Calculated properties

When Co(VO)2(PO4)2 (space group P21/c) (at 600 K) is calculated with r²SCAN+U, the third- to second-order force ratio F_3/F_2 in percent at classical thermal displacements is 19, the percentage contribution of four-phonon processes to the scattering of heat-carrying phonons is 21 and the 100 × κ_C/(κ_P + κ_C) is 32.
When a (010)-oriented surface of Mn2B (space group Fddd) (3.5 Å film) is calculated with PBEsol+DMFT, the largest long-lived d-shell local moment in the paramagnetic state is 3.288 μB and the largest unscreened (instantaneous) d-shell local moment is 3.508 μB.
When tarapacaite (K2CrO4) is calculated with DFT-PBEsol, the calculated band-gap energy is 3.02 eV.
When La2AuN (space group Pnma) is calculated with r²SCAN+rVV10, the color coordinate L* is 60, the CIE a* is 8, the color parameter b* is 6 and the C* is 10.
When LaPd3S4 (space group Pm-3n) is calculated with DFT-r2SCAN, the calculated band-gap energy is 0.00 eV.
When ZrMo3N2 (space group Amm2) is calculated with DFT-HSE06, the lowest q = 0 optical phonon frequency ν_opt (minus sign if imaginary) is 46.56 cm^-1.
We ran DFT-PBEsol on InTaF6 (space group R-3m) (remark: doubtful: two programs disagree under PBEsol) and found that its CBM effective mass is 1.49 m₀.
We ran r²SCAN+D4 on beta-GaSe and found that its modulus of rigidity is 19 GPa and its elastic modulus is 47 GPa.
When the (041) surface of AgZn3GaS5 (space group C2221) is calculated with DFT-r2SCAN, the surface formation energy is 0.53 J/m2.
We ran r²SCAN + spin-orbit coupling on mobile holes (h⁺) in CaSn4Se5 (space group Immm) (remark: The undoped crystal's own electrons and holes change the coefficient by 10 μV/K or more up to 10¹⁸ per cm³ at 300 K, up to 10¹⁹ at 600 K and up to 10¹⁹ at 900 K, and the second set's often at heavier doping and lower temperature too. Those values hang on the gap, and on giving electrons and holes the same relaxation time. r2SCAN usually makes a gap too narrow. HSE06 gives these bands a gap of 0.23 eV) and found that its S (600 K, doping 1e+18 cm⁻³) is 78 μV/K, its S (600 K, doping 1e+19 cm⁻³) is 174 μV/K and its S (600 K, doping 1e+20 cm⁻³) is 114 μV/K.
When ThB4O8 (space group C2/c) is calculated with DFT-r2SCAN, the ΔE_hull is 0.0 meV per atom, the cohesive energy (E_coh) is 7.06 eV per atom, the volumetric mass density is 5.95 g/cm³ and the ΔE_f with SOC is -2.952 eV per atom.
We ran r²SCAN+U+rVV10 on Cs2SnVBr6 (space group Fm-3m) and found that its ΔE_hull is 37 meV per atom, its volumetric mass density is 4.46 g/cm³ and its ΔE_f with SOC is -1.444 eV per atom.
We ran r²SCAN+U on Al2CrO5 (space group C2/c) (at 300 K) and found that its 50% quantile of the κ_L-weighted phonon frequency distribution is 117 cm^-1 and its 90% quantile of the κ_L-weighted phonon frequency distribution is 306 cm^-1.
We ran DFT-r2SCAN on Bi3TiTaO9 (space group P2_1) and found that its tantalum 5d occupation number per atom is 2.3, its centroid of the occupied Ta 5d PDOS (E_VBM = 0) is -3.89 eV, its oxygen 2p occupation number per atom is 4.9 and its centroid of the occupied O 2p PDOS (E_VBM = 0) is -2.53 eV.
We ran DD-RSH-CAM on the Ag_{Nb} defect in Rb2AgNbS4 (space group Fddd) and found that its (1+/0) thermodynamic transition level above the valence band edge is 1.01 eV, its (1+/0) thermodynamic transition level below the conduction band edge is 3.21 eV, its (0/1−) thermodynamic transition level above the valence band edge is 1.72 eV, its (0/1−) thermodynamic transition level below the conduction band edge is 2.50 eV, its (1−/2−) thermodynamic transition level above the valence band edge is 2.93 eV and its (1−/2−) thermodynamic transition level below the conduction band edge is 1.29 eV.
When Sr2NiPoO6 (space group C2/m) is calculated with r²SCAN+U shifted to the HSE06 gap, the calculated onset energy in excess of the band gap E_g is 0.82 eV, the photon energy at which the direct absorption coefficient reaches 10 μm⁻¹ is 2.63 eV, the direct optical absorption coefficient α at λ = 589 nm is 0.82 per μm and the photovoltaic efficiency limit of a 0.5 μm film from direct optical transitions is 15.2 %.
When La2YNi4Ga2 (space group C2/m) is calculated with DFT-r2SCAN, the reflectance at a wavelength of 450 nm is 52 %, the reflectance at a wavelength of 550 nm is 55 %, the reflectance at a wavelength of 633 nm is 56 % and the reflectance at a wavelength of 650 nm is 56 %.
When KCaBeCl5 (space group C2/c) is calculated with r²SCAN+rVV10, the volume is 26.3 Å³/atom.
We ran r²SCAN+rVV10 on Pb2ScPaS6 (space group R3) and found that its energy separation between the two highest valence bands is 0.18 eV.
We ran r²SCAN+rVV10 on MnTi2Te6 (space group P-3m1) and found that its ΔE_f is -0.68 eV per atom.
We ran DFT-r2SCAN on La2Pd3CuAs4 (space group P-4m2) and found that its reflectance at a wavelength of 450 nm is 47 %, its reflectance at a wavelength of 550 nm is 46 %, its reflectance at a wavelength of 633 nm is 42 % and its reflectance at a wavelength of 650 nm is 41 %.
When MnPt12In3 (space group Im-3m) is calculated with DFT-r2SCAN, the volume is 15.9 Å³/atom.
When LaB2C (space group R-3m) is calculated with DFT-r2SCAN, the volumetric mass density is 5.52 g/cm³, the ΔE vs. competing phases is 22 meV per atom, the cohesive energy (E_coh) is 6.50 eV per atom and the electronic DOS g(E_F) is 0.30 per eV per atom.
When As vacancy in Be2Si2As3P (space group C2) (site 4c at 0.25 0.26 0.77, in the growth that favours it most) is calculated with r²SCAN with HSE06 band edges, the formation energy ΔE_f with the Fermi level at the center of the bandgap is 2.67 eV.